{"compound": "CoZn7Te8", "space_group": "P-4m2, No. 115", "method": "r2SCAN+rVV10", "volume of the conventional unit cell (16 atoms) [Å³]": 445.1}
{"compound": "AgBa2As", "space_group": "R-3m, No. 166", "method": "DFT-r2SCAN", "volume of the conventional unit cell (hexagonal axes) [Å³]": 480.3, "number of formula units Z": 3}
{"compound": "PtBa4P", "space_group": "P2/m, No. 10", "method": "DFT-PBEsol", "volume of the conventional unit cell [Å³]": 273.2, "number of formula units Z": 1}
{"compound": "Ga2Ti4N3", "space_group": "R-3m", "method": "DFT-r2SCAN", "volume of the conventional unit cell (hexagonal axes, Z = 3) [Å³]": 324.8}
{"compound": "Ba6Al4B14O33", "space_group": "P-1, No. 2", "method": "LAK", "volume of the conventional unit cell (Z = 2) [Å³]": 1450}
{"compound": "NaAsSe2", "space_group": "Pbca", "method": "r2SCAN-L", "volume of the conventional unit cell [Å³]": 1704, "number of formula units Z": 16}
{"compound": "rhombohedral germanium selenide", "method": "rSCAN", "remark": "doubtful: it relaxed to a cell whose proportions differ from the given one's by over 8%", "volume of the conventional unit cell (hexagonal axes) [Å³]": 142.8, "number of formula units Z": 3}
{"compound": "Sn2V3Cs2Sb3", "space_group": "R-3m, No. 166", "method": "r2SCAN+rVV10", "volume of the conventional unit cell (hexagonal axes, 30 atoms) [Å³]": 843.3}